First-principles data

crystal, space group, system, functional, remark, antisite pair formation energy (nearby sites) [eV]
lammerite (Cu3(AsO4)2), P21/c, "As and Cu on each other's sites, charge: 0", DFT-r2SCAN, "ends as another defect, in which an exchanged atom lies far from the site that it was given", 4.06
Mg2Ir5GeB2, P4/mbm, "germanium–magnesium anti-site defect pair, charge: 0", DFT-r2SCAN, -, 2.05
CaMg2N2, P-3m1, "calcium–magnesium anti-site defect pair, charge: 0", DFT-r2SCAN, -, 2.06
Sm2SCl4, C2/c, "chlorine–sulfur anti-site defect pair, charge: 0", DFT-r2SCAN, -, 0.78
V3Fe, Pm-3n, "iron–vanadium anti-site defect pair, charge: 0", DFT-r2SCAN, -, 0.81
ZnBe2Se3, Cc, "Be and Zn on each other's sites, charge: 0", DFT-r2SCAN, -, 0.07
delafossite AgScO2, -, "silver–scandium anti-site defect pair, charge: 0", DFT-r2SCAN, -, 5.05
spinel CoRh2O4, -, "cobalt–rhodium anti-site defect pair, charge: 0", r2SCAN+U, -, 1.75
Bi3SbTe6, R-3m, "bismuth–antimony anti-site defect pair, charge: 0", r2SCAN+rVV10, -, -0.01
C54 TiSi2, Fddd, "Si and Ti on each other's sites, charge: 0", DFT-r2SCAN, -, 4.02
Fe6Ga5, C2/m, "iron–gallium anti-site defect pair, charge: 0", DFT-r2SCAN, -, 0.51
ZrCuSi, Pnma, "copper–silicon anti-site defect pair, charge: 0", DFT-r2SCAN, -, 1.25
SrCaZnBi2, Cmc21, "Ca and Sr on each other's sites, charge: 0", r2SCAN+rVV10, -, 0.43
GeSb2Te4, R3m, "germanium–antimony anti-site defect pair, charge: 0", r2SCAN+rVV10, -, -0.11
Sr3Ru2O7, I4/mmm, "ruthenium–strontium anti-site defect pair, charge: 0", DFT-r2SCAN, -, 5.25
CrV2S4, C2/m, "chromium–vanadium anti-site defect pair, charge: 0", DFT-r2SCAN, -, 0.31
PbSnTe2, P4/mmm, "lead–tin anti-site defect pair, charge: 0", r2SCAN+rVV10, -, -0.03
BaNi2(PO4)2, R-3, "barium–nickel anti-site defect pair, charge: 0", r2SCAN+U, "ends as another defect, in which an exchanged atom lies far from the site that it was given", 6.76
CeIr2B2, Fddd, "boron–iridium anti-site defect pair, charge: 0", DFT-r2SCAN, -, 2.22
ordered W0.5Mo0.5, Cmmm, "molybdenum–tungsten anti-site defect pair, charge: 0", DFT-r2SCAN, -, 0.00